Simulation summary

DFT-r2SCAN predicts that Ga6 Mg2 Sr1 [Immm] has an incompressibility of 55 GPa. DFT-r2SCAN predicts that NiAl2 [C2/m] has a V/N of 13.2 Å³ per atom. DFT-r2SCAN gives F5 Ge1 Sb1 [P1] a refractive index n for polarisation along θ = 22° from z, φ = 177° from x of 1.616, a refractive index n for polarisation along θ = 72° from z, φ = −40° from x of 1.702 and a refractive index n for polarisation along θ = 77° from z, φ = 54° from x of 1.710. LAK gives V2RuPt [Pmmm] (1 + 1 superlattice) an electronic density of states near the Fermi level (within about 0.4 eV) of 1.117 states/eV per atom. DFT-r2SCAN gives Bi1 Ca1 O6 Ru1 [P$\bar{3}$1c] (calculated at 600 K) a frequency below which phonons contribute 50% of κ$_L$ of 54 cm⁻¹ and a frequency below which phonons contribute 90% of κ$_L$ of 170 cm⁻¹. DFT-r2SCAN gives NbV4Ru5 [P4/mmm] a total magnetic moment per atom of 0.00 Bohr magnetons per atom. r²SCAN+U gives double perovskite Sr$_2$MnUO$_6$ a G of 49.7 GPa, a Young modulus of 131 GPa, a ν of 0.32, a mass density of 6.57 g/cc, a bulk modulus −V(∂P/∂V) of 119 GPa and an A$_U$ of 0.11. As measured, it has a density of 6.6 g/cm³ (distorted perovskite, from lattice constant, X-ray). DFT-r2SCAN predicts that melt-quenched amorphous Fe$_{71}$Cr$_{10}$B$_{19}$ (remark: a learned potential made the glass) has a ρ of 7.245 g/cc, a mean coordination number (MCN) of 12.26, an average bond length d$_{avg}$ of 2.487 Å and an energy of formation of 0.085 eV/atom.